DFT results

DFT-r2SCAN run on Hf3Zr3CrBi2 in P-62m finished: modulus of the Cr atomic spin moment with SO coupling = 2.50 μ_B, total spin moment M_spin with spin–orbit coupling (SOC) = 2.62 μB per formula unit